First-principles data

We ran PBEsol, with the gap widened to HSE06's on ilmenite NaSbO3 [R-3] and found that its electronic permittivity with the gap widened to HSE06's is 3.0 and its static permittivity with the gap widened to HSE06's is 7.4.
We ran PBEsol, with the gap widened to HSE06's on AgCuGa2O4 [P-6m2] and found that its electronic permittivity with the gap widened to HSE06's is 5.3 and its static permittivity with the gap widened to HSE06's is 10.2.